Simulation summary

r2SCAN gives Sr5In2Ge (space group I4/mcm, #140) an interstitial electron count per f.u. of 0.02.